Task: estimate the DFT (r2SCAN) result for AgPN2 (I-42d) (for T = 600 K).
Answer: lattice thermal conductivity (a) 7.2 W/(m K), lattice thermal conductivity (b) 7.2 W/(m K) and lattice thermal conductivity (c) 7.0 W/(m K)

Task: estimate the DFT (r2SCAN) result for Y3NbPd12 (P4/mmm).
Answer: field gradient Vzz (Nb) -2.27 ×10²¹ V/m², field gradient's asymmetry (Nb) 0.00, quadrupole coupling size (Nb) 17.6 MHz and highest NQR line (Nb) 2.93 MHz

Q: What does DFT (r2SCAN) give for Na2LaAtO6 (R-3)?
A: The volume is 15 Å³/atom.

Q: What does DFT (r2SCAN) give for KNdP4O12 (P21) (remark: signs depend on the cell's orientation)?
A: The piezoelectric stress coefficient (e14) is 0.11 C/m², the piezoelectric stress coefficient (e16) is -0.04 C/m², the piezoelectric stress coefficient (e21) is 0.12 C/m², the piezoelectric stress coefficient (e22) is 0.33 C/m², the piezoelectric stress coefficient (e23) is -0.05 C/m² and the piezoelectric stress coefficient (e25) is 0.14 C/m².

Q: What does DFT (r2SCAN) give for EuThPd2 (P2_1/m)?
A: The energy of formation is -0.8 eV/atom.

Q: What does DFT (r2SCAN) give for Gd3Nb4O3 (P2_1/m)?
A: The largest atomic moment is 6.94 μB, the magnetisation is 0.00 T, the size of the spin polarisation at Fermi level is 0.00 % and the lead of parallel spins over the best other order is -53 meV per magnetic atom.

Q: What does r2SCAN+SOC give for C7HClKNO4 (P2_1/c)?
A: The r2SCAN gap with the coupling is 1.70 eV.

Task: estimate the r2SCAN+rVV10 with HSE06 band edges result for ZnTiO3(10-14) covered by Nb3Au(110) (remark: this method failed a lab check: a barrier's change between two metals on one substrate).
Answer: electron barrier 0.78 eV and hole barrier 3.99 eV

Q: What does DFT (r2SCAN) give for Sc3NiRu2Sn3 (P-62m)?
A: The elastic constant (C11) is 199 GPa, the elastic constant (C12) is 114 GPa, the elastic constant (C13) is 95.7 GPa, the elastic constant (C33) is 158 GPa and the elastic constant (C44) is 69.5 GPa.

Task: estimate the hybrid DFT (HSE06) result for Sr2Mn2OSe2F2 (I4/mmm).
Answer: calculated band gap 2.7 eV

Q: What does r2SCAN+U give for V2O3F3 (P1)?
A: The electron density of states mass is 8.1 m_e, the effective density of conduction states at 300 K is 5.7e+20 per cm³, the distance to the next conduction band of its spin is 0.01 eV, the hole density of states mass is 19 m_e, the effective density of valence states at 300 K is 2.1e+21 per cm³ and the distance to the next valence band of its spin is 0.11 eV.

Task: estimate the r2SCAN+rVV10 result for CdC10N2H8I2 (Cmmm).
Answer: gap slope with pressure -153 meV/GPa, calculated gap slope with log volume 2.25 eV, calculated least direct gap slope with log volume 0.27 eV and hydrostatic bulk modulus 14.7 GPa